| Compound | Symmetry | System | Theory | Result | experiment |
|---|---|---|---|---|---|
| orthorhombic K2NaInAs2 | Ibam | - | r²SCAN+rVV10 | mean Bader basin volume (K) 24.1 Å³; mean Bader basin volume (Na) 10.0 Å³; mean Bader basin volume (In) 22.3 Å³; mean Bader basin volume (As) 45.8 Å³ | - |
| cubic Ca6Sn2NSe | Fm-3m | - | r²SCAN+rVV10 | states at Fermi level with spin-orbit coupling 0.54 per eV per atom | - |
| monoclinic Sc2MgSn3 | C2/c | - | r2SCAN | energy of formation -0.47 eV/atom | - |
| monoclinic Cs3La2NpS6 | C2/m | - | r²SCAN+rVV10 | sizes of spin moments (with spin-orbit coupling, Np) 3.50 μB | - |
| orthorhombic Pd7Se4(100)/anosovite-type Ta3N5(110) stack | - | - | r²SCAN+rVV10 | shortest distance across 2.15 Å | - |
| SrZn2As2 | P-3m1 | interstitial H | r²SCAN with HSE06 band edges | zero phonon line (hole capture at charge 0) 0.76 eV; relaxation energy (hole capture at charge 0) 0.87 eV; mean phonon energy (hole capture at charge 0) 57 meV; lower bound on the Huang Rhys factor (hole capture at charge 0) 15.3; classical barrier to nonradiative capture (hole capture at charge 0) 0.00 eV | - |
| tetragonal SrCrF4 | I4/mcm | - | r²SCAN+U | magnetisation 0.53 T | - |
| C4H4ClN3 | Cmce | - | HSE06 | calculated least direct gap 3.39 eV; calculated band gap with spin-orbit coupling 3.39 eV | - |
| KHg5Cl11 | C2/m | - | r²SCAN+rVV10 | field gradient Vzz (K) -1.29 ×10²¹ V/m²; field gradient's asymmetry (K) 0.54; quadrupole coupling size (K) 1.88 MHz; highest NQR line (K) 0.984 MHz | - |
| tetragonal Fe7CoN2 | I4/mmm | - | PBEsol | lowest optical phonon at the zone centre (negative if imaginary) 73.18 cm⁻¹ | - |
| monoclinic ordered Sc0.125Al0.875N | Cm | hydrogen at an interstitial site, growth conditions most conducive to defect formation | r²SCAN with HSE06 band edges | formation energy with Fermi level at valence band top (charge +1) -1.13 eV; formation energy with Fermi level at valence band top (charge -1) 5.58 eV | - |
| Zr2TiInC | P4/mmm | - | r2SCAN | electrons per atom (filled shells, In 5p) 2.6; band centre from the Fermi level (filled shells, In 5p) -2.35 eV; electrons per atom (filled shells, C 2p) 3.4; band centre from the Fermi level (filled shells, C 2p) -3.48 eV | - |
| triclinic Zn3Si4O10(OH)2 | P-1 | - | r²SCAN+rVV10 shifted to the HSE06 gap | refractive index at long wavelengths 1.63; electronic permittivity 2.66; refractive index at 589 nm 1.64; birefringence at long wavelengths 0.009; birefringence at 589 nm 0.010; Abbe number 76 | - |
| LiNO3 | R-3c | - | r2SCAN | shear modulus 31.2 GPa; Young's modulus 76.4 GPa; Poisson ratio 0.23; density 2.42 g/cm³; hydrostatic bulk modulus 45.3 GPa; universal anisotropy index 0.57 | density = 2.38 g/cm³ (298 K), bulk modulus = 40 GPa |
| NaTiS2 | P-3m1 | at 10 GPa | PBEsol | density of states within about 0.2 eV of the Fermi level 0.455 states/eV per atom; mean Fermi velocity 4.062 10⁵ m/s | - |
| tetragonal LaLuCu2O2Se2 | P4mm | under uniaxial strain of -0.8% in the [100] direction | PBEsol | volume 16.3 Å³/atom | - |